r²SCAN+rVV10 gives AlAsGeO<sub>6</sub> (P312, No. 149) a crystal density of 5.54 g/cm3 and a cohesive energy per atom of 5.16 eV atom⁻¹.